Computed values

| formula | space group | theory | remark | result |
|---|---|---|---|---|
| Fe2Ni3Ir2 | C2/m | r2SCAN meta-GGA | - | volume of the conventional unit cell (Z = 2) 170.5 Å³; volume per atom 12.18 Å³ |
| HfAuAl | F-43m, cubic | r2SCAN meta-GGA | - | volume of the conventional unit cell (Z = 4) 242.8 Å³ |
| NaAlTe2 | I-42d, tetragonal | r2SCAN+rVV10 | - | volume of the conventional unit cell (Z = 4) 527.2 Å³ |
| ZnCd3SeTe3 | R3m | HSE06 hybrid DFT | - | volume of the conventional unit cell (hexagonal axes) 773.1 Å³; number of formula units Z 3 |
| Zn2Al3Sb3Se2 | C2, monoclinic | HSE06 hybrid DFT | - | volume of the conventional unit cell 536.4 Å³; number of atoms in the cell 20; volume per atom 26.82 Å³ |
| TiW2N3 | R32, rhombohedral | PET-MAD-S 1.6 (machine-learned potential) | - | volume of the conventional unit cell (hexagonal axes) 358.4 Å³; number of formula units Z 6; volume per atom 9.956 Å³ |
| Ba2MnSeO6 | P4/mmm, tetragonal | MACE-MPA-0 (machine-learned potential) | not the ground state | volume of the conventional unit cell (10 atoms) 137.1 Å³ |
| La4N2S3 | C2/c, monoclinic | HSE06 hybrid DFT | - | volume of the conventional unit cell 850.1 Å³; number of formula units Z 4 |